Task: estimate the LDA result for In1 Os2 Ta1 in Fm-3m, #225.
Answer: volume of the conventional unit cell 252.5 Å³ and number of atoms in the cell 16

Q: What does rev-vdW-DF2 give for 1T-TiSe2?
A: The volume of the conventional unit cell (3 atoms) is 64.19 Å³.

Task: estimate the HSE06 result for ThPt2Si2 in Fmmm.
Answer: volume of the conventional unit cell (Z = 4) 356.7 Å³

Q: What does r2SCAN give for BaCaCu2Ga2 in P-3m1?
A: The volume of the conventional unit cell (6 atoms) is 138.7 Å³.

Task: estimate the revPBE+D3 result for C40 CrSi2 in P6222.
Answer: volume of the conventional unit cell 100.9 Å³ and number of atoms in the cell 9

Task: estimate the r2SCAN+rVV10 result for Co1 Cu1 Sn1 Te4 in Imma, #74.
Answer: volume of the conventional unit cell (Z = 4) 719.9 Å³

Task: estimate the r2SCAN result for Be1 Sc3 Si5 in P-62m, #189.
Answer: volume of the conventional unit cell 144.0 Å³ and number of atoms in the cell 9

Task: estimate the r2SCAN+rVV10 result for Ag2 Ga1 In1 Te4 in I-4, #82.
Answer: volume of the conventional unit cell 508.3 Å³, number of atoms in the cell 16 and volume per atom 31.77 Å³

Q: What does PET-OMAD-S (machine-learned potential) give for C4 Nb1 Sc1 Ti1 Zr1 in Imma, #74?
A: The volume of the conventional unit cell is 364.7 Å³ and the number of formula units Z is 4.

Task: estimate the rVV10 result for Hf2Sn3S10 in P-3m1.
Answer: volume of the conventional unit cell (15 atoms) 349.2 Å³

Q: What does MACE-MPA-0 (machine-learned potential) give for Mg1 O3 Ti1 in P-1, #2?
A: The volume of the conventional unit cell (Z = 2) is 147.3 Å³.

Q: What does r2SCAN give for Cl1 H1 K1 Na1 in I-4m2, #119?
A: The volume of the conventional unit cell is 380.4 Å³ and the number of atoms in the cell is 16.

Task: estimate the rSCAN result for TiB in Cmcm.
Answer: volume of the conventional unit cell 84.41 Å³ and number of formula units Z 4

Task: estimate the r2SCAN+rVV10 result for Li2ZrI6 in R-3.
Answer: volume of the conventional unit cell (hexagonal axes, 27 atoms) 916.9 Å³

Task: estimate the r2SCAN+D3(BJ) result for Se3 Sn1 Te1 V1 in Cm, #8.
Answer: volume of the conventional unit cell 305.0 Å³ and number of atoms in the cell 12

Task: estimate the WC result for Co1 Fe1 Mn1 Ni1 in Pmmm, #47 (remark: not the ground state).
Answer: volume of the conventional unit cell (Z = 1) 42.15 Å³ and volume per atom 10.54 Å³

Task: estimate the PBEsol result for Ir4Cu5Pd in P2/m.
Answer: volume of the conventional unit cell (Z = 1) 129.8 Å³

Q: What does HSE06 give for Cu1 Rh2 Ti3 in Cmmm, #65?
A: The volume of the conventional unit cell is 173.8 Å³, the number of formula units Z is 2 and the volume per atom is 14.48 Å³.

Task: estimate the SevenNet-l3i5 (machine-learned potential) result for Co2 Pd1 in P-3m1, #164.
Answer: volume of the conventional unit cell (Z = 1) 37.99 Å³

Q: What does PET-OMAD-S (machine-learned potential) give for Al3 Ga5 N1 Sb7 in Pmm2, #25?
A: The volume of the conventional unit cell is 412.0 Å³ and the number of atoms in the cell is 16.

Task: estimate the PBEsol result for BaGa2B2S7 in R32.
Answer: volume of the conventional unit cell (hexagonal axes, 36 atoms) 991.8 Å³ and volume per atom 27.55 Å³

Q: What does rev-vdW-DF2 give for 2H-WS2?
A: The volume of the conventional unit cell is 107.9 Å³ and the number of atoms in the cell is 6.

Q: What does vdW-DF-C09 give for PbP in R-3m?
A: The volume of the conventional unit cell (hexagonal axes) is 344.5 Å³ and the number of atoms in the cell is 12.

Q: What does r2SCAN give for Cd2 F9 K3 Pd1 in P-3m1, #164?
A: The volume of the conventional unit cell (15 atoms) is 247.5 Å³.